- La2GeSe in Pmmn: r²SCAN+rVV10 energy above hull 11 meV/atom, cohesive energy 5.48 eV/atom, states at Fermi level 0.15 per eV per atom, unenhanced Sommerfeld coefficient 1.40 mJ/(mol K²), density 6.01 g/cm³
- Pd5Au7 in C2/m: r²SCAN energy above hull 31 meV/atom, cohesive energy 3.78 eV/atom, states at Fermi level 0.36 per eV per atom, unenhanced Sommerfeld coefficient 10.1 mJ/(mol K²), density 16.11 g/cm³, formation energy with spin-orbit coupling -0.086 eV/atom
- Rb3Ag2CeBr9 in C2/m: r²SCAN+rVV10 energy above hull 41 meV/atom, cohesive energy 3.28 eV/atom, states at Fermi level 0.65 per eV per atom, unenhanced Sommerfeld coefficient 22.9 mJ/(mol K²), density 4.36 g/cm³
- intermetallic Ca5Mg4Ga in P4/mmm: r²SCAN energy above hull 48 meV/atom, cohesive energy 2.17 eV/atom, states at Fermi level 0.72 per eV per atom, unenhanced Sommerfeld coefficient 16.9 mJ/(mol K²), density 2.05 g/cm³
- intermetallic PdZn2 in Cmm2: r²SCAN energy above hull 4 meV/atom, cohesive energy 2.79 eV/atom, states at Fermi level 0.17 per eV per atom, unenhanced Sommerfeld coefficient 1.20 mJ/(mol K²), density 9.39 g/cm³
- scandium gallium sulfide Sc2GaS in Cmcm: r²SCAN energy above hull 0.0 meV/atom, cohesive energy 4.89 eV/atom, states at Fermi level 0.43 per eV per atom, unenhanced Sommerfeld coefficient 4.04 mJ/(mol K²), density 4.25 g/cm³
- intermetallic Zn11InGa in C2/m: r²SCAN energy above hull 91 meV/atom, cohesive energy 1.56 eV/atom, states at Fermi level 0.27 per eV per atom, unenhanced Sommerfeld coefficient 8.2 mJ/(mol K²), density 7.11 g/cm³
- intermetallic IrAu2Sn4 in C2/m: r²SCAN energy above hull 31 meV/atom, cohesive energy 4.03 eV/atom, states at Fermi level 0.37 per eV per atom, unenhanced Sommerfeld coefficient 6.09 mJ/(mol K²), density 11.08 g/cm³, formation energy with spin-orbit coupling -0.174 eV/atom
- sodium manganese scandium telluride Na4MnSc3Te8 in R-3m: r²SCAN+rVV10 energy above hull 20 meV/atom, cohesive energy 3.76 eV/atom, states at Fermi level 0.22 per eV per atom, unenhanced Sommerfeld coefficient 8.3 mJ/(mol K²), density 4.82 g/cm³, formation energy with spin-orbit coupling -1.216 eV/atom
- praseodymium gold germanide PrAuGe in P63mc: r²SCAN (remark: 4f levels left out) energy above hull 0.0 meV/atom, states at Fermi level 0.28 per eV per atom, unenhanced Sommerfeld coefficient 1.95 mJ/(mol K²), density 9.79 g/cm³, formation energy with spin-orbit coupling -0.926 eV/atom
- intermetallic Ti2Pd8Au in C2/m: r²SCAN energy above hull 64 meV/atom, cohesive energy 4.61 eV/atom, states at Fermi level 0.58 per eV per atom, unenhanced Sommerfeld coefficient 15.1 mJ/(mol K²), density 11.32 g/cm³, formation energy with spin-orbit coupling -0.463 eV/atom
- calcium copper gold germanide Ca2Cu3AuGe4 in P-4m2: r²SCAN energy above hull 59 meV/atom, cohesive energy 3.86 eV/atom, states at Fermi level 0.35 per eV per atom, unenhanced Sommerfeld coefficient 8.2 mJ/(mol K²), density 7.00 g/cm³, formation energy with spin-orbit coupling -0.390 eV/atom
- intermetallic ZrRh6In5 in Cmmm: r²SCAN energy above hull 0.0 meV/atom, cohesive energy 4.83 eV/atom, states at Fermi level 0.30 per eV per atom, unenhanced Sommerfeld coefficient 8.4 mJ/(mol K²), density 10.69 g/cm³
- yttrium gallium germanide Y4Ga12Ge in Im-3m: r²SCAN energy above hull 80 meV/atom, cohesive energy 3.68 eV/atom, states at Fermi level 0.57 per eV per atom, unenhanced Sommerfeld coefficient 22.6 mJ/(mol K²), density 6.36 g/cm³
- Nb4AlB in P4/mcc: r²SCAN energy above hull 57 meV/atom, cohesive energy 6.33 eV/atom, states at Fermi level 0.55 per eV per atom, unenhanced Sommerfeld coefficient 7.74 mJ/(mol K²), density 7.29 g/cm³
- intermetallic AgZn3Ga4 in C2/m: r²SCAN energy above hull 104 meV/atom, cohesive energy 2.25 eV/atom, states at Fermi level 0.28 per eV per atom, unenhanced Sommerfeld coefficient 5.28 mJ/(mol K²), density 7.23 g/cm³